Formula; Symmetry; System; Functional; Remark; 0–0 transition energy for hole capture starting from charge state 0 [eV]; Relaxation energy for hole capture in charge state 0 [eV]; Average vibrational quantum for hole capture by a center of charge 0 [meV]; HR factor S, lower limit (h⁺ capture, charge state 0); Classical hole capture barrier from the configuration coordinate diagram (initial charge 0) [eV]; Emission peak energy for radiative hole capture in charge state 0 [eV]
4H-CSi; P63mc; Ta-for-Si substitution (TaSi), Wyck. 2a, frac. coords. 0 0 0; HSE06; further charges may be stable; 2.51; 0.39; 83; 4.7; 2.83; 2.11